- cubic RhW3 in Pm-3m, in the W3Ag lattice: SCAN density of states within about 0.2 eV of the Fermi level 0.916 states/eV per atom, mean Fermi velocity 5.960 10⁵ m/s
- rhombohedral In4Ir3 in R-3m: MGGAC density of states within about 0.2 eV of the Fermi level 0.450 states/eV per atom
- Cd3Pt4Hg in I4/mmm: optB88-vdW density of states within about 0.2 eV of the Fermi level 0.261 states/eV per atom
- orthorhombic NiIrFeV in Pmmm, -1% biaxial strain parallel to (001): PBEsol+SOC (remark: doubtful) density of states within about 0.2 eV of the Fermi level 0.684 states/eV per atom, largest spin moment on one atom 1.865 μB, largest orbital moment on one atom, in size 0.065 μB
- orthorhombic ZrSc2N2 in Immm: hybrid DFT (HSE06) density of states within about 0.2 eV of the Fermi level 0.396 states/eV per atom
- InZrSc5Sn in Amm2: hybrid DFT (HSE06) density of states within about 0.2 eV of the Fermi level 1.010 states/eV per atom
- Zr4AlSiC2 in P-6m2, on the lattice of Zr4GaSiC2: DFT (r2SCAN) density of states within about 0.2 eV of the Fermi level 0.368 states/eV per atom
- orthorhombic Al3CuPt in Imm2: WC density of states within about 0.2 eV of the Fermi level 0.248 states/eV per atom
- MoCu4 in I4/m: DFT-LDA density of states within about 0.2 eV of the Fermi level 0.874 states/eV per atom
- Ru2O2IBr3 in P1: DFT-LDA density of states within about 0.2 eV of the Fermi level 0.346 states/eV per atom
- rhombohedral Sn4AgCo2 in R-3m: DFT (r2SCAN) density of states within about 0.2 eV of the Fermi level 0.507 states/eV per atom
- L12 Pt3Cr in Pm-3m: DFT (PBEsol) density of states within about 0.2 eV of the Fermi level 1.185 states/eV per atom, mean Fermi velocity 3.252 10⁵ m/s, spin polarisation near the Fermi level 56.51 %, largest spin moment on one atom 2.648 μB [measured: ordered moment = 2.22 μB (for Cr, 300 K, ordered alloy)]